We ran r2SCAN+rVV10 on SnO₂(100) with a t-HfO₂(001) overlayer and found that its separation work is 2.03 J/m², its shortest distance across the interface is 1.99 Å and its interface dipole is -0.454 eV.

When ScAl₃(111) with a PaN(111) overlayer is calculated with r2SCAN+rVV10, the separation work is 2.98 J/m², the shortest distance across the interface is 1.92 Å and the work function difference (PaN minus ScAl₃) is 0.95 eV.

When P-62m TaN(10-11) on Fm-3m PbTe(100) is calculated with r2SCAN+rVV10 (remark: this method failed a lab check: work of separation), the separation work is 1.26 J/m².

When YTaO₄(010) with a hexagonal CdSe(112̄0) overlayer is calculated with r2SCAN+rVV10, the separation work is 0.543 J/m², the shortest distance across the interface is 2.35 Å and the interface dipole is 0.201 eV.

We ran r2SCAN+rVV10 on RuAl(110) on top of Sn-terminated CaSnO₃(010) (remark: the interface didn't stay intact; this method failed its lab check) and found that its ideal work of separation (W_sep) is 2.27 J/m², its adhesion work (no more than twice the surface energy of the metal) is 2.27 J/m² and its Young contact angle θY is 99 degrees.

We ran r2SCAN+rVV10 on Fm-3m Ar(100) on Fm-3m LiF(100) and found that its separation work is 0.0919 J/m², its shortest distance across the interface is 3.65 Å and its interface dipole is 0.0531 eV.

When CdSnP₂(110) with an AlInAs₂(112) [zincblende (110)] overlayer, fit 2 is calculated with r2SCAN+rVV10, the separation work is 1.64 J/m², the minimum film–substrate interatomic distance is 2.35 Å and the interface dipole is -0.06 eV.

We ran r2SCAN+rVV10 on Ni₂Si(001) with a Hf₂Te(001) overlayer and found that its separation work is 2.16 J/m², its shortest distance across the interface is 2.59 Å and its work function difference (Hf₂Te minus Ni₂Si) is -1.33 eV.

When hexagonal BN(0001) with a NaF(100) overlayer, fit 2 is calculated with r2SCAN+rVV10, the separation work is 0.285 J/m², the shortest distance across the interface is 2.98 Å and the interface dipole is -0.246 eV.

We ran r2SCAN+rVV10 on La₂Si₂O₇(011) with a CaTiO₃(100) overlayer, fit 2 and found that its separation work is 0.934 J/m², its shortest distance across the interface is 2.28 Å and its interface dipole is 0.482 eV.

We ran r2SCAN+rVV10 on WSe₂(0001) with a BaSnO₃(100) overlayer and found that its separation work is 0.524 J/m², its shortest distance across the interface is 2.96 Å and its interface dipole is 0.562 eV.

We ran r2SCAN+rVV10 on WN(101̄0) with a RuAl(110) overlayer, fit 3 and found that its separation work is 2.82 J/m², its shortest distance across the interface is 1.98 Å and its work function difference (RuAl minus WN) is -0.256 eV.